Computed values

Sc$_3$S$_2$ (R$\bar{3}$m, #166), +1.2% [0001] uniaxial strain | r2SCAN meta-GGA | mean strain normal to the load axis: -0.339 %
BaCaMnCoO$_5$ (I4/mmm, #139), +2% [001] uniaxial strain | r2SCAN meta-GGA | mean strain normal to the load axis: -0.160 %
ordered Ga$_{0.5}$Al$_{0.5}$Te$_{0.125}$Se$_{0.875}$ (P3m1, #156), -1% [11$\bar{2}$0] uniaxial strain | r2SCAN+D3(BJ) | mean strain normal to the load axis: 0.215 %
chalcopyrite CuGaTe2 (I-42d), -3% uniaxial strain along [110] | HSE06 hybrid DFT | mean strain normal to the load axis: 0.800 %
LiZrSe2 (P-3m1), +0.75% uniaxial strain along [0001] | r2SCAN meta-GGA | mean strain normal to the load axis: -0.121 %
SrPbSn2O6 (R3), -1.6% uniaxial strain along [0001] | r2SCAN meta-GGA | mean strain normal to the load axis: 0.364 %
Hf2Ge (I4/mcm), +0.5% uniaxial strain along [001] | r2SCAN meta-GGA | mean strain normal to the load axis: -0.106 %
Mg5ZnTe6 (P-31m), -2% uniaxial strain along [0001] | HSE06 hybrid DFT | mean strain normal to the load axis: 0.493 %
hexagonal close-packed Ru, +2% [1$\bar{1}$00] uniaxial strain | r2SCAN meta-GGA | mean strain normal to the load axis: -0.442 %
TiNb2Mn3 (P4/mmm), +3.6% uniaxial strain along [001] | r2SCAN meta-GGA | mean strain normal to the load axis: -0.687 %
ordered SrPt$_2$Ga$_{1.5}$Al$_{0.5}$ (P$\bar{4}$m2, #115), +1% [001] uniaxial strain | r2SCAN meta-GGA | mean strain normal to the load axis: -0.415 %